Simulation summary

DFT (PBE) run on MgHgSeTe in Pmm2 finished: unit cell volume = 128.3 Å³, number of formula units Z = 1
MACE-MPA-0+D3(BJ) (machine-learned potential) run on Cs4KCuO2S in P4/mmm finished: unit-cell volume (9 atoms) = 300.2 Å³, volume per atom = 33.36 Å³